compound; symmetry; case; functional; density of states N(E) averaged over approximately EF ± 0.2 eV [states/eV per atom]; spin polarization P close to the Fermi level [%]; highest spin moment of any atom [μB]; expt.
MnAl; #221; +1.6% biaxial strain in the (110) plane; M06-SX; 0.213; -47.15; 3.859; unstrained MnAl (τ, P4/mmm): ordered moment = 1.94 μB (for Mn)